Computed values

- Ba4Ti3O10 [I4/mmm], electrons: HSE06+SOC thermoelectric power (TEP) at 900 K with doping of 1e+18 per cubic centimetre -644 μV K⁻¹, thermoelectric power (TEP) at 900 K with doping of 1e+19 per cubic centimetre -446 μV K⁻¹, thermoelectric power (TEP) at 900 K with doping of 1e+20 per cubic centimetre -250 μV K⁻¹, thermoelectric power (TEP) at 900 K with doping of 1e+21 per cubic centimetre -93 μV K⁻¹
- NaAlO2 [Pna21], electrons: r²SCAN+SOC thermoelectric power (TEP) at 900 K with doping of 1e+18 per cubic centimetre -530 μV K⁻¹, thermoelectric power (TEP) at 900 K with doping of 1e+19 per cubic centimetre -334 μV K⁻¹, thermoelectric power (TEP) at 900 K with doping of 1e+20 per cubic centimetre -152 μV K⁻¹
- CsCuS4 [P2_12_12_1], electrons: r²SCAN+SOC thermoelectric power (TEP) at 900 K with doping of 1e+18 per cubic centimetre -802 μV K⁻¹, thermoelectric power (TEP) at 900 K with doping of 1e+19 per cubic centimetre -603 μV K⁻¹, thermoelectric power (TEP) at 900 K with doping of 1e+20 per cubic centimetre -404 μV K⁻¹, thermoelectric power (TEP) at 900 K with doping of 1e+21 per cubic centimetre -202 μV K⁻¹
- Ag2PdP2O7 [C2/c], holes: r²SCAN+SOC (remark: The undoped crystal's own electrons and holes change the coefficient by 10 μV/K or more up to 10¹⁸ per cm³ at 900 K, and the second set's often at heavier doping and lower temperature too. Those values hang on the gap, and on giving electrons and holes the same relaxation time. r2SCAN usually makes a gap too narrow. HSE06 gives these bands a gap of 3.13 eV) thermoelectric power (TEP) at 900 K with doping of 1e+18 per cubic centimetre 763 μV K⁻¹, thermoelectric power (TEP) at 900 K with doping of 1e+19 per cubic centimetre 578 μV K⁻¹, thermoelectric power (TEP) at 900 K with doping of 1e+20 per cubic centimetre 380 μV K⁻¹, thermoelectric power (TEP) at 900 K with doping of 1e+21 per cubic centimetre 182 μV K⁻¹